With PBEsol, we obtain for the (112̄0) surface of rhombohedral Hf₃RhS₆ (space group No. 148) (9.1 Å film) an average DOS within approximately ±0.2 eV of the Fermi level of 0.333 states/eV per atom.
With r²SCAN+D3(BJ)-ATM, we obtain for a silicon substitutional on gallium in hexagonal Cu₃Ga₂Y (space group No. 194) (1 in 12) a substitutional energy of -0.28 eV.